r2SCAN meta-GGA gives Pd2AgBi2 (Immm) a mean Bader charge (Pd) of -0.39 e, a mean Bader charge (Ag) of 0.00 e and a mean Bader charge (Bi) of 0.39 e.

r2SCAN meta-GGA gives the (110) surface plane of CuInSSe (I2₁2₁2₁, orthorhombic) (terminated by S over CuIn and, on the other side, terminated by Se over CuIn) a mean surface energy of 0.46 J/m² and a mean tensile surface stress averaged over directions of 0.1 N/m.

r2SCAN+U predicts that AgNa₂NiO₄ (P2/m, monoclinic) has a volume of 11 Å³ per atom.

HSE06 hybrid DFT gives the (112̄0) surface plane of Bi₂HfP₂Ti₃ (P3m1, trigonal) (3.7 Å thin film) a work function of 4.5 eV.

r2SCAN meta-GGA predicts that gamma-HZr has a states at the Fermi level per eV per atom of its element (Zr 4d) of 0.76 and a states at the Fermi level per eV per atom of its element (H 1s) of 0.005.

r2SCAN+rVV10 predicts that a tetragonal Ba₄As₂O(101)/rock-salt MgO(100) junction has a work of separation of 0.47 J/m², a shortest distance across of 2.08 Å and an interface dipole of -0.82 eV.

r2SCAN+rVV10 gives Mg₅Rh₆Sb (Immm, orthorhombic) a volume of 15 Å³ per atom.

GGA-PBEsol predicts that Fe₂NiV (P4/mmm, tetragonal) has a transport electron phonon coupling (carriers by spin, minority) of 0.54.

r2SCAN+SOC predicts that Ir₇Ti (Fm3̄m, cubic) has a volume of 14 Å³ per atom.

r2SCAN meta-GGA predicts that Sc2HfNi4Si4 (Immm) has a volume of 14 Å³ per atom.

PET-OMat-S (machine-learned potential) predicts that MoWCo8Pt2 (P-4m2) (1 + 1 superlattice) has a formation energy of 0.0 eV per atom.

r2SCAN+rVV10 gives AlCaIrSr (R3m, rhombohedral) a mean interband ε2 from 800 to 2500 nm of 27.

r2SCAN meta-GGA predicts that AlTi₃Zn₂ (P4/mmm, tetragonal) has a shear modulus of 72.5 GPa, a Young's modulus of 180 GPa, a Poisson ratio of 0.24, a density of 5.34 g/cm³, a hydrostatic bulk modulus of 116 GPa and a universal anisotropy index of 0.96.

r2SCAN+U gives BaNiO₂ (Cmcm, orthorhombic) a shear modulus of 31 GPa and a Young's modulus of 83 GPa.

PET-OMAD-S (machine-learned potential) predicts that Ca₂HgNP (P4/mmm, tetragonal) has a lowest optical phonon at the zone centre (negative if imaginary) of -71.92 cm⁻¹.

r2SCAN meta-GGA predicts that OSb₄Sn₆Te (Cm, monoclinic) has a density of 6.46 g/cm³, an energy above competing phases of 148 meV/atom, a cohesive energy of 3.05 eV/atom and a states at Fermi level of 0.39 per eV per atom.

HSE06+D3 gives SeTe₂Y₂ (P3̄m1, trigonal) a calculated least direct gap of 1.92 eV, a calculated band gap with spin-orbit coupling of 0.84 eV, a density of 5.59 g/cm³ and an energy above competing phases of 151 meV/atom.

HSE06 hybrid DFT gives F₆Fr₂KMo (Fm3̄m, cubic) a calculated least direct gap of 4.11 eV.

r2SCAN+SOC predicts that electrons in K2AgSb (Cmcm) has a Seebeck coefficient at 900 K (doping 1e+18 per cm³) of -578 μV/K, a Seebeck coefficient at 900 K (doping 1e+19 per cm³) of -382 μV/K, a Seebeck coefficient at 900 K (doping 1e+20 per cm³) of -206 μV/K and a Seebeck coefficient at 900 K (doping 1e+21 per cm³) of -112 μV/K.

GGA-PBEsol gives Sr4Pt2AuZn (P-6m2) a formation energy of -0.6 eV per atom.

r2SCAN+D3(BJ)-ATM gives Ag₂GaSr (R3̄m, rhombohedral) (+0.8% uniaxial strain parallel to [11̄00]) a density of states within about 0.2 eV of the Fermi level of 0.468 states/eV per atom, a mean Fermi velocity of 7.036 10⁵ m/s, an energy relative to the unstrained cell of 0.330 meV/atom and a uniaxial stress, positive in tension of 0.622 GPa.

r2SCAN meta-GGA predicts that AgAuSi₂Y (I4̄m2, tetragonal) has an elastic constant (C11) of 185 GPa, an elastic constant (C12) of 69.0 GPa, an elastic constant (C13) of 89.9 GPa, an elastic constant (C33) of 200 GPa, an elastic constant (C44) of 70.4 GPa and an elastic constant (C66) of 44.8 GPa.

r2SCAN meta-GGA gives the (001) surface plane of B33 AlZr a surface energy of 1.8 J/m².

r2SCAN+U shifted to the HSE06 gap gives FeMgO₁₀Ti₄ (Amm2, orthorhombic) a calculated onset above band gap of 0.05 eV, an onset of direct absorption at 10 per μm of 4.03 eV, a direct absorption at 589 nm of 1.3 per μm and an efficiency of an ideal solar cell 0.5 μm thick by direct absorption of 18.3 %.

r2SCAN+SOC gives CoFe₃ (Cmmm, orthorhombic) an orbital moments (spins along c, Co) of 0.063 μB and an orbital moments (spins along b, Co) of 0.063 μB.

r2SCAN meta-GGA gives CaGaSc (Pnma, orthorhombic) an electron effective mass of 0.35 electron masses.

r2SCAN meta-GGA predicts that GaNb₂ (I4/mcm, tetragonal) has a colour CIELAB (L*) of 79, a colour CIELAB (a*) of -1, a colour CIELAB (b*) of 1 and a colour CIELAB (C*) of 1.

r2SCAN+rVV10 gives a neutral In vacancy in AgMn2InTe4 (I-42m) (In-rich) a formation energy of 3.5 eV.

r2SCAN meta-GGA predicts that Ba₅Ge₄ (C2/m, monoclinic) has a states at the Fermi level per eV per atom of its element (Ba 5d) of 0.22, a states at the Fermi level per eV per atom of its element (Ge 4s) of 0.010 and a states at the Fermi level per eV per atom of its element (Ge 4p) of 0.097.

r2SCAN shifted to the HSE06 gap gives Ni₃Rb₂S₄ (P6₃/mmc, hexagonal) a refractive index at long wavelengths of 2.33, an electronic permittivity of 5.44, a refractive index at 589 nm of 2.55, a birefringence at long wavelengths of 0.155, a birefringence at 589 nm of 0.154 and an onset of direct absorption at 1 per μm of 2.66 eV.

r2SCAN meta-GGA gives As₄HfNiPd₃Ti₂ (Pm, monoclinic) a field gradient Vzz (Hf) of -9.35 ×10²¹ V/m², a field gradient's asymmetry (Hf) of 0.98, a quadrupole coupling size (Hf) of 762 MHz, a highest NQR line (Hf) of 146 MHz, a field gradient Vzz (Ni) of 1.05 ×10²¹ V/m² and a field gradient's asymmetry (Ni) of 0.06.

r2SCAN+SOC predicts that holes in LaInSe2 (Amm2) (remark: The undoped crystal's own electrons and holes change the coefficient by 10 μV/K or more up to 10¹⁸ per cm³ at 300 K, up to 10¹⁹ at 600 K and up to 10²⁰ at 900 K, and the second set's often at heavier doping and lower temperature too. Those values hang on the gap, and on giving electrons and holes the same relaxation time. r2SCAN usually makes a gap too narrow. HSE06 gives these bands a gap of 0.32 eV) has a Seebeck coefficient at 300 K (doping 1e+18 per cm³) of 305 μV/K, a Seebeck coefficient at 300 K (doping 1e+19 per cm³) of 205 μV/K and a Seebeck coefficient at 300 K (doping 1e+20 per cm³) of 71 μV/K.